Simulation summary

BaGaBi2 in C2/c by r2SCAN -> unit-cell volume 535.7 Å³, number of atoms in the cell 16